DFT results

* full-Heusler Fe2TaAl (Fm-3m), temperature: 300, bands: hse06, carriers: electrons, doping: 19: strained cells' stresses (r²SCAN) P-wave modulus (AMSET input) 455 GPa